Within WC, Ni2OSe (P4/mmm) (remark: doubtful; another spin order may be lower) is found to have a total spin moment of 0.85 μB/formula unit.